HSE06 run on AgBe₂AlO₄ (space group P3̄m1, #164) finished: computed bandgap = 3.49 eV
HSE06 run on CdZn₂PBr₃ (space group Pm, #6) finished: computed bandgap = 2.57 eV
HSE06 run on Ag₂PdAuSn₂ (space group P4/nmm, #129) finished: computed bandgap = 0.00 eV
HSE06 run on C6H14N4O2 (space group C2/c) finished: computed bandgap = 6.69 eV